Simulation summary

C4H12F4O2Se2Sn2 [P-1, triclinic] was studied in rVV10, where its unit cell volume equals 309.8 Å³ and its number of atoms in the cell equals 26. Within LDA, Ti3S2Se4 [P3m1, trigonal] is found to have a cell volume of 171.2 Å³ and a number of atoms in the cell of 9. Within CHGNet 0.3.0 (machine-learned potential), CdBaAsF [P4/nmm, tetragonal] is found to have a cell volume V of 197.0 Å³ and a number of formula units Z of 2. SnGeSi2O8 [Pmmm, orthorhombic] was studied in rigid-ion Morse (force field), where its cell volume V (12 atoms) equals 113.9 Å³. Mg4Co [I4/m] was studied in WC, where its volume of the unit cell equals 181.7 Å³, its number of formula units Z equals 2 and its volume per atom equals 18.17 Å³. Within r²SCAN, Al4Ni2ScCa [Amm2, orthorhombic] is found to have a unit cell volume (Z = 2) of 271.0 Å³. Nb7Ge [I4/mmm] was studied in r²SCAN, where its unit cell volume equals 282.5 Å³ and its number of formula units Z equals 2. C10H7NS [P-1, triclinic] was studied in r2SCAN+rVV10, where its cell volume equals 408.1 Å³ and its number of atoms in the cell equals 38. Within MS-PBEl, HfRbCsBr4I2 [Cm, monoclinic] is found to have a unit cell volume (18 atoms) of 809.2 Å³. Within r²SCAN, BaCu4Al [Cmmm] is found to have a cell volume V (12 atoms) of 211.1 Å³. Within PBE, MgZn2HgSe4 [Pmm2] is found to have a unit cell volume of 208.6 Å³ and a number of formula units Z of 1. Pb2Bi2O4Te [I4/mmm] was studied in HSE06, where its cell volume V (Z = 2) equals 379.1 Å³. CsPbC2O6 [C2/c, monoclinic] was studied in r²SCAN, where its unit cell volume equals 647.2 Å³ and its number of formula units Z equals 4. Within r²SCAN, Cr5B2 [C2/c, monoclinic] is found to have a cell volume V (28 atoms) of 280.0 Å³ and a volume per atom of 10.00 Å³. Within r²SCAN, Ga4P3As [P3m1, trigonal] is found to have a volume of the conventional unit cell of 166.8 Å³ and a number of formula units Z of 1. FeHf2ZrN5 [P63/mmc] was studied in r²SCAN, where its unit-cell volume equals 219.8 Å³ and its number of formula units Z equals 2.